Calculated properties

r2SCAN run on AlCuOSe (space group P4/nmm, no. 129) finished: interband ε2 (0.5 eV) = 3.7, interband ε2 (0.75 eV) = 3.4, interband ε2 (1 eV) = 4.2, interband ε2 (1.25 eV) = 5.1, interband ε2 (1.5 eV) = 6.9, interband ε2 (2 eV) = 9.1
r2SCAN run on Ti2MoC2 (space group C2/m) finished: interband ε2 (3 eV) = 16, interband ε2 (5 eV) = 11
r2SCAN run on HfPd₉Zn₂ (space group P4/mmm, no. 123) finished: interband ε2 (0.5 eV) = 77, interband ε2 (0.75 eV) = 47, interband ε2 (1 eV) = 26, interband ε2 (1.25 eV) = 19, interband ε2 (1.5 eV) = 17, interband ε2 (2 eV) = 26
r2SCAN run on IrOSc₃ (space group Pm-3m, no. 221) finished: interband ε2 (0.5 eV) = 53, interband ε2 (0.75 eV) = 27, interband ε2 (1 eV) = 19, interband ε2 (1.25 eV) = 20, interband ε2 (1.5 eV) = 9.7, interband ε2 (2 eV) = 13
r2SCAN run on BCaNi₄ (space group P6/mmm, no. 191) finished: interband ε2 (3 eV) = 11, interband ε2 (5 eV) = 6.6
r2SCAN run on C₄La₂Ni (space group Ibam, no. 72) finished: interband ε2 (3 eV) = 6.8, interband ε2 (5 eV) = 4.6
r2SCAN run on Bi₂Mg₅Pt₂ (space group Cmce, no. 64) finished: interband ε2 (0.5 eV) = 72, interband ε2 (0.75 eV) = 70, interband ε2 (1 eV) = 50, interband ε2 (1.25 eV) = 47, interband ε2 (1.5 eV) = 34, interband ε2 (2 eV) = 26
r2SCAN run on Cu₂Ga₂La (space group P4/nmm, no. 129) finished: interband ε2 (0.5 eV) = 71, interband ε2 (0.75 eV) = 41, interband ε2 (1 eV) = 30, interband ε2 (1.25 eV) = 24, interband ε2 (1.5 eV) = 18, interband ε2 (2 eV) = 12
r2SCAN run on GeTa₂V₃ (space group P6₃/mmc, no. 194) finished: interband ε2 (3 eV) = 16, interband ε2 (5 eV) = 12
r2SCAN run on NbNi₄Zn₅ (space group P4/mmm, no. 123) finished: interband ε2 (3 eV) = 11, interband ε2 (5 eV) = 8.5
r2SCAN run on Au₂CuLa₂ (space group C2/m, no. 12) finished: interband ε2 (0.5 eV) = 82, interband ε2 (0.75 eV) = 53, interband ε2 (1 eV) = 44, interband ε2 (1.25 eV) = 33, interband ε2 (1.5 eV) = 21, interband ε2 (2 eV) = 11
r2SCAN run on Mg4Ir2B3 (space group C2/m) finished: interband ε2 (3 eV) = 10, interband ε2 (5 eV) = 8.1